Within r²SCAN, ordered Ba0.5Sr0.5F (space group R-3m, No. 166) (biaxially strained by +1.5% in the (0001) plane) is found to have a density of states within about 0.2 eV of the Fermi level of 0.235 states/eV per atom, an energy relative to the unstrained cell of 2.739 meV/atom and a mean in-plane stress, positive in tension of 1.017 GPa.
cubic indium antimonide (110) grown on perovskite yttrium scandate (001) was studied in r2SCAN+rVV10, where its work of separation equals 0.79 J/m², its shortest distance across equals 2.12 Å and its interface dipole equals 0.82 eV.
Within HSE06, a vacancy of Al next to interstitial H in alpha-Al2O3 (space group R-3c) (remark: the host may rearrange around v_Al–H_i(+1)) is found to have a transition level above valence band (+1/0) of 1.07 eV and a transition level below conduction band (+1/0) of 7.04 eV.
Within r²SCAN, the Ga(Si)–N(C) pair in 4H-SiC is found to have a binding energy (positive if they attract) (Ga_Si(-1) + N_C(+1) → Ga_Si–N_C(0)) of 0.94 eV.
Within r2SCAN+rVV10, non-crystalline HfO2–Lu2O3 (90.1 mol% HfO2, 9.9 mol% Lu2O3) (remark: a learned potential made the glass; this method failed its lab check; its conductivities tend to be low) is found to have a Allen-Feldman thermal conductivity (100 K) of 0.418 W/(m K), a Allen-Feldman thermal conductivity (150 K) of 0.576 W/(m K), a Allen-Feldman thermal conductivity (200 K) of 0.697 W/(m K), a Allen-Feldman thermal conductivity (250 K) of 0.785 W/(m K), a Allen-Feldman thermal conductivity (400 K) of 0.926 W/(m K) and a Allen-Feldman thermal conductivity (500 K) of 0.970 W/(m K).
Within r2SCAN+U, MgMn4O4F6 (space group P1) is found to have an energy of formation of -2.61 eV/atom.
Sr2RhPtAl4 (space group Amm2) was studied in r²SCAN, where its width of hyperbolic range equals 0.00 eV and its mean interband ε2 from 800 to 2500 nm equals 30.
Within r2SCAN+U, Rb3Li2VF9 (space group C2/m, No. 12) is found to have a nearest neighbours (Li–F) of 1.83 Å, a nearest neighbours (V–F) of 1.84 Å and a nearest neighbours (Rb–F) of 2.87 Å.